Within r2SCAN meta-GGA, orthorhombic CsPbAlTe3 in #63 is found to have a unit cell volume of 958.8 Å³ and a number of atoms in the cell of 24. Within AM05, orthorhombic Be2CdS2Se in #36 is found to have a unit cell volume (24 atoms) of 432.1 Å³ and a volume per atom of 18.00 Å³. Zr2GeC MAX phase was studied in DFT (PBEsol), where its unit cell volume (Z = 2) equals 129.0 Å³ and its volume per atom equals 16.12 Å³. rhombohedral In3V2As3 in #155 was studied in PET-OMat-S (machine-learned potential), where its unit cell volume (hexagonal axes, 24 atoms) equals 486.6 Å³ and its volume per atom equals 20.28 Å³. Within MACE-MPA-0 (machine-learned potential), cubic NbInF3 in #221 is found to have a unit cell volume of 80.64 Å³ and a number of atoms in the cell of 5. trigonal In2Ga4P3Sb3 in #156 was studied in r2SCANh, where its unit cell volume equals 313.1 Å³ and its number of atoms in the cell equals 12. Within r2SCAN meta-GGA, monoclinic Tb2Rh2CuBe in #12 is found to have a unit cell volume (Z = 2) of 196.9 Å³. Within r2SCAN meta-GGA, orthorhombic TiPd2Cu in #59 is found to have a unit cell volume (8 atoms) of 112.9 Å³. cubic In3GaN4 in #215 was studied in DFT-LDA, where its unit cell volume (8 atoms) equals 112.2 Å³. Within HSE06 hybrid DFT, orthorhombic GaAl4PAs4 in #44 is found to have a unit cell volume of 448.4 Å³, a number of formula units Z of 2 and a volume per atom of 22.42 Å³. Within r2SCAN+rVV10, SrCaAl4O8 in Pm is found to have a unit cell volume (14 atoms) of 149.2 Å³. Within r2SCAN meta-GGA, orthorhombic ZnSi2N2 in #61 is found to have a unit cell volume of 311.0 Å³ and a number of atoms in the cell of 20. Within r2SCAN meta-GGA, tetragonal MgGa2SiAs4 in #121 is found to have a unit cell volume (Z = 2) of 369.7 Å³. cubic Li2CdGe in #225 was studied in r2SCAN+rVV10, where its unit cell volume (16 atoms) equals 256.2 Å³. Within LDA+U, rhombohedral Ca2CuO2Cl in #166 is found to have a unit cell volume (hexagonal axes) of 305.9 Å³ and a number of atoms in the cell of 18. Within r2SCAN meta-GGA, WTeO6 in P21 is found to have a unit cell volume (16 atoms) of 208.2 Å³.